Computed values

- orthorhombic BeW$_2$B (Amm2, orthorhombic): r2SCAN total DOS at the Fermi energy calculated with SOC 0.36 per eV per atom, cohesive energy E$_c$ including the spin-orbit interaction 6.66 eV atom⁻¹